Computed values

When Sc3Ga in I4/mmm is calculated with DFT-HSE06, the calculated band gap is 0.00 eV.
When NbWSSe3 in P3m1 (at 4 GPa) is calculated with rVV10, the wavenumber of the lowest-lying optical phonon at the Brillouin zone centre (negative if imaginary) is 29.33 cm^-1.